First-principles data

Sb(N3)3 (R-3) was studied in r2SCAN+rVV10, where its magnetic moment equals 0.00 μB per formula unit.

U2CoPtSn (Pmc2_1) was studied in LDA (remark: another spin order may be lower), where its net moment per formula unit equals 2.29 μB.